According to r²SCAN, CuGa2AsS2 (I-4m2) has a mean electron mass of 0.10 m_e.

According to r2SCAN+U, Y2FeSbO7 (Imma) (at 300 K) has a lattice thermal conductivity (a) of 2.5 W/(m K), a lattice thermal conductivity (b) of 2.8 W/(m K) and a lattice thermal conductivity (c) of 2.2 W/(m K).

According to HSE06, N replacing O next to interstitial F (N_O–F_i) in monoclinic zirconium dioxide (remark: N_O–F_i(+4) can rearrange into a lower defect; the host may rearrange around N_O–F_i(+4); N_O–F_i(+3) can rearrange into a lower defect; the host may rearrange around N_O–F_i(+3); N_O–F_i can rearrange into a lower defect) has a transition level above valence band (+4/+3) of 0.92 eV and a transition level below conduction band (+4/+3) of 4.29 eV.

At the HSE06+D3 level, C12H7NO3 (P-1) (at 1 GPa) shows a longest distance from C to its first shell of neighbours of 1.444 Å and a change in volume of -6.549 %.

At the r²SCAN level, a (100)-oriented surface of InAl2F7 (indium aluminum fluoride) (Pmc21) shows a surface energy of 0.13 J/m2.

At the r²SCAN level, intermetallic MgPd5Bi (P4/mmm) shows a states at the Fermi level per eV per atom of its element (Pd 4d) of 0.31, a states at the Fermi level per eV per atom of its element (Bi 6s) of 0.040 and a states at the Fermi level per eV per atom of its element (Bi 6p) of 0.37.

At the r²SCAN level, Ca2Ni6GeC (R-3m) shows an interband ε2 (3 eV) of 9.1 and an interband ε2 (5 eV) of 5.4.

According to r2SCAN+rVV10, amorphous Hf90Nb10 oxide (remark: a learned potential made the glass) has a density of 9.15 g/cm³.

At the r²SCAN level, VC7S2 (P3) (remark: the magnetic order is undecided) shows a largest atomic moment of 0.95 μB, a magnetisation of 0.09 T, a size of the spin polarisation at Fermi level of 50 % and a lead of parallel spins over the best other order of 0.0 meV per magnetic atom.

According to HSE06, Tl2UPuBr8 (thallium uranium plutonium bromide) (P2/m) has a computed least direct gap of 1.67 eV.

At the r²SCAN level, Sr4Ga3Ge (strontium gallium germanide) (Amm2) shows a density of 4.30 g/cm³, an energy above competing phases of 31 meV/atom, a cohesive energy of 3.01 eV/atom and a states at Fermi level of 0.14 per eV per atom.

According to r2SCAN with HSE06 band edges, Mg replacing In (MgIn) in InPS4 (I-4) has a zero phonon line (electron capture at charge 0) of 2.77 eV, a relaxation energy (electron capture at charge 0) of 0.79 eV, a mean phonon energy (electron capture at charge 0) of 35 meV, a lower bound on the Huang Rhys factor (electron capture at charge 0) of 22.7, a classical barrier to nonradiative capture (electron capture at charge 0) of 1.25 eV and an emission peak if radiative (electron capture at charge 0) of 1.98 eV.

At the G0W0+BSE level, C3H5AuClN (P21/m) (at 0.5 GPa) shows a binding energy of the lowest direct exciton of 1.338 eV, an energy of the lowest bright exciton of 4.651 eV and a refractive index at 589 nm with excitons of 1.853.

According to r²SCAN, Cr3Fe3SiAs2 (P-62m) has an elastic constant (C11) of 229 GPa, an elastic constant (C12) of 76.6 GPa, an elastic constant (C13) of 86.7 GPa, an elastic constant (C33) of 148 GPa and an elastic constant (C44) of 86.3 GPa.

At the PBEsol level, η-Mn3N2 (I4/mmm) shows a resistivity at 300 K (a) of 46 μΩ cm and a resistivity at 300 K (c) of 220 μΩ cm.

At the r2SCAN+rVV10 with HSE06 band edges level, I41/a ZrGeO4(001) on Fm-3m SrSe(100) shows a valence offset (film less substrate) of -3.14 eV and a conduction offset (film less substrate) of -0.25 eV.